Calculated properties

rutile (titanium dioxide); LDA+U; minimum optical phonon frequency ω_min at the Γ point (imaginary modes negative) 134.8 cm⁻¹